First-principles data

compound & space group & functional & remark & magnetization M [μB per atom] \\
\hline
Na4AcO4 & C2/m & DFT (r2SCAN) & - & 0.1 \\
intermetallic MnRhPdSn & I4̄m2 & DFT (r2SCAN) & - & 0.0 \\
YAlC (yttrium aluminum carbide) & Cmcm & rev-vdW-DF2 & - & 0.0 \\
SrPtSe2 & R-3 & DFT (r2SCAN) & - & 0.0 \\
Bi2InTe3 & P3m1 & r2SCAN+rVV10 & - & 0.0 \\
intermetallic V₆WFe & Amm2 & DFT (r2SCAN) & - & 0.1 \\
SrCaCuO₃ (strontium calcium copper oxide) & C2/m & r2SCAN+U & - & 0.0 \\
CaMnAgP & P4/nmm & DFT (r2SCAN) & - & 0.0 \\
Sc₄PtTe (scandium platinum telluride) & P2₁/m & DFT (r2SCAN) & the magnetic order is undecided & 0.1 \\
Mn4CuZnN2 & Amm2 & DFT (r2SCAN) & - & 0.0 \\
HgNiO₃ (mercury nickel oxide) & R3̄ & r2SCAN+U & - & 0.0 \\
Na₄NpO₄ (sodium neptunium oxide) & C2/m & DFT (r2SCAN) & - & 0.0 \\
A-phase vanadium dioxide & P4/ncc & r2SCAN+U & - & 0.0 \\
FrVP₂S₇ & C2 & r2SCAN+rVV10 & - & 0.0 \\
VAu6Zn & P4/mmm & DFT (r2SCAN) & - & 0.0 \\
Be₃ZnGa₄As₄Te₄ & P222₁ & DFT (r2SCAN) & - & 0.0 \\